Calculated properties

formula, space group, case, theory, energy relative to the ordered Fm-3m structure [meV per atom]
Ni6SiGe, P4/mmm, P4/mmm order with 67% unlike pairs, DFT-PBEsol, -3.510